Calculations on monoclinic ZrTiS4Br4 (space group No. 5) with r²SCAN+rVV10 yield a unit-cell volume of 505.6 Å³, a number of formula units Z of 2 and a volume per atom of 25.28 Å³.